formula	symmetry	method	result
Sn₇Ge	Cm, No. 8	DFT (PBEsol)	unit cell volume 532.1 Å³; number of formula units Z 2; volume per atom 33.25 Å³
SrCu₂As₂	I4/mmm, No. 139	DFT (PBEsol)	unit cell volume (10 atoms) 184.9 Å³